[r2SCAN meta-GGA] Ni4Au2Ge7 (C2/m): width of the photon-energy range with hyperbolic dispersion = 0.00 eV, average interband contribution to Im(ε) in the 800–2500 nm range = 46
[r2SCAN meta-GGA] Mg2In5 (C2/c): width of the photon-energy range with hyperbolic dispersion = 0.00 eV, average interband contribution to Im(ε) in the 800–2500 nm range = 94
[r2SCAN meta-GGA] tetragonal La₄Ag₃Ga (P4/mmm): width of the photon-energy range with hyperbolic dispersion = 0.00 eV, average interband contribution to Im(ε) in the 800–2500 nm range = 36
[r2SCAN meta-GGA] hexagonal YPt₂Al₃ (P6/mmm): width of the photon-energy range with hyperbolic dispersion = 0.00 eV, average interband contribution to Im(ε) in the 800–2500 nm range = 42
[r2SCAN meta-GGA] tetragonal LaIrGaN (P4/nmm): width of the photon-energy range with hyperbolic dispersion = 0.52 eV, average interband contribution to Im(ε) in the 800–2500 nm range = 24
[r2SCAN meta-GGA] tetragonal YNiGe₃ (I4mm): width of the photon-energy range with hyperbolic dispersion = 0.00 eV, average interband contribution to Im(ε) in the 800–2500 nm range = 41
[r2SCAN meta-GGA] rhombohedral Au₆Zn₈Ga (R-3): width of the photon-energy range with hyperbolic dispersion = 0.00 eV, average interband contribution to Im(ε) in the 800–2500 nm range = 25
[r2SCAN meta-GGA] tetragonal Y₂ScPt₄Ga₃ (P-4m2): width of the photon-energy range with hyperbolic dispersion = 0.00 eV, average interband contribution to Im(ε) in the 800–2500 nm range = 38
[r2SCAN meta-GGA] Ti4PdIn (P4/mmm): width of the photon-energy range with hyperbolic dispersion = 0.00 eV, average interband contribution to Im(ε) in the 800–2500 nm range = 33
[r2SCAN meta-GGA] tetragonal Lu₂HfIr₃ (P4/mmm): width of the photon-energy range with hyperbolic dispersion = 0.00 eV, average interband contribution to Im(ε) in the 800–2500 nm range = 35
[r2SCAN meta-GGA] Ca4ZrNb3N8 (R-3m): width of the photon-energy range with hyperbolic dispersion = 0.13 eV, average interband contribution to Im(ε) in the 800–2500 nm range = 3.0
[r2SCAN meta-GGA] tetragonal SrScIn₂ (P4/mmm): width of the photon-energy range with hyperbolic dispersion = 0.00 eV, average interband contribution to Im(ε) in the 800–2500 nm range = 22
[r2SCAN meta-GGA] Mg6PdGa2 (P-62m): width of the photon-energy range with hyperbolic dispersion = 0.00 eV, average interband contribution to Im(ε) in the 800–2500 nm range = 60
[r2SCAN meta-GGA] Mg3Pt2Ag (P4/mmm): width of the photon-energy range with hyperbolic dispersion = 0.00 eV, average interband contribution to Im(ε) in the 800–2500 nm range = 34
[r²SCAN+rVV10] tetragonal La₅AlS₄ (I4/m): width of the photon-energy range with hyperbolic dispersion = 0.00 eV, average interband contribution to Im(ε) in the 800–2500 nm range = 22
[r2SCAN meta-GGA] monoclinic Mg₂AgZnGa (P2₁/m): width of the photon-energy range with hyperbolic dispersion = 0.00 eV, average interband contribution to Im(ε) in the 800–2500 nm range = 58
[r2SCAN meta-GGA] monoclinic La₃Pt₄Ge₂ (C2/m): width of the photon-energy range with hyperbolic dispersion = 0.00 eV, average interband contribution to Im(ε) in the 800–2500 nm range = 40
[r2SCAN meta-GGA] Ca2YAg9 (R-3m): width of the photon-energy range with hyperbolic dispersion = 0.00 eV, average interband contribution to Im(ε) in the 800–2500 nm range = 40
[r2SCAN meta-GGA] tetragonal Ni₉GaAl₂ (P4/mmm): width of the photon-energy range with hyperbolic dispersion = 0.00 eV, average interband contribution to Im(ε) in the 800–2500 nm range = 49
[r2SCAN meta-GGA] hexagonal Au₃Bi (P6₃/mmc): width of the photon-energy range with hyperbolic dispersion = 0.00 eV, average interband contribution to Im(ε) in the 800–2500 nm range = 49
[r2SCAN meta-GGA] tetragonal MgCu₅Ga₂ (P4/mmm): width of the photon-energy range with hyperbolic dispersion = 0.00 eV, average interband contribution to Im(ε) in the 800–2500 nm range = 9.5
[r2SCAN meta-GGA] LaRh4In6 (I-42m): width of the photon-energy range with hyperbolic dispersion = 0.00 eV, average interband contribution to Im(ε) in the 800–2500 nm range = 43
[r2SCAN meta-GGA] orthorhombic ScPt₂Al (Pmmm): width of the photon-energy range with hyperbolic dispersion = 0.00 eV, average interband contribution to Im(ε) in the 800–2500 nm range = 21
[r2SCAN meta-GGA] tetragonal Zr₄CuAl (I422): width of the photon-energy range with hyperbolic dispersion = 0.00 eV, average interband contribution to Im(ε) in the 800–2500 nm range = 57
[r2SCAN meta-GGA] LaAu2Ga (P63/mmc): width of the photon-energy range with hyperbolic dispersion = 0.00 eV, average interband contribution to Im(ε) in the 800–2500 nm range = 31
[r2SCAN meta-GGA] Ca5LaAg6 (Cmmm): width of the photon-energy range with hyperbolic dispersion = 0.00 eV, average interband contribution to Im(ε) in the 800–2500 nm range = 19
[r2SCAN meta-GGA] orthorhombic SrCa₅Pd₆ (Immm): width of the photon-energy range with hyperbolic dispersion = 0.00 eV, average interband contribution to Im(ε) in the 800–2500 nm range = 37
[r2SCAN meta-GGA] hexagonal Mg₆In₂Ga (P-62m): width of the photon-energy range with hyperbolic dispersion = 0.00 eV, average interband contribution to Im(ε) in the 800–2500 nm range = 43
[r2SCAN meta-GGA] orthorhombic CoZnIn (Pmmm): width of the photon-energy range with hyperbolic dispersion = 0.00 eV, average interband contribution to Im(ε) in the 800–2500 nm range = 39
[r2SCAN meta-GGA] SrAg5Ga2 (Immm): width of the photon-energy range with hyperbolic dispersion = 0.00 eV, average interband contribution to Im(ε) in the 800–2500 nm range = 37
[r2SCAN meta-GGA] Zr2Zn (Cmcm): width of the photon-energy range with hyperbolic dispersion = 0.00 eV, average interband contribution to Im(ε) in the 800–2500 nm range = 49
[r2SCAN meta-GGA] SrZn6Si2 (P4/mmm): width of the photon-energy range with hyperbolic dispersion = 0.00 eV, average interband contribution to Im(ε) in the 800–2500 nm range = 38